r2SCAN run on Hf3In2N2 (space group R-3m) finished: conventional cell volume (hexagonal axes) = 344.0 Å³, number of atoms in the cell = 21
HSE06 run on MgPb4S3Se2 (space group R3m) finished: unit-cell volume (hexagonal axes, 30 atoms) = 1003 Å³